Computed values

| Formula | Space group | Case | Theory | Remark | Lattice thermal conductivity [W/(m K)] | Isotopically pure lattice thermal conductivity [W/(m K)] | Lattice thermal conductivity in 100 nm grains [W/(m K)] | Lattice thermal diffusivity [mm²/s] | Isochoric heat capacity [MJ/(m³ K)] | Heat capacity weighted anharmonic linewidth percent of frequency |
|---|---|---|---|---|---|---|---|---|---|---|
| nickel gallium sulfide (NiGa2S4) | P-3m1, #164 | T = 300 K | r²SCAN+rVV10 | - | 18 | 19 | 9.0 | 9.6 | 1.90 | 0.81 |
| CuZnCr4Se8 | F-43m | at 600 K | r2SCAN | metallic, and in good metals electrons carry most of the heat; the lattice part leaves out scattering by electrons, so may be too high | 5.0 | 5.1 | 3.2 | 2.5 | 1.99 | 1.7 |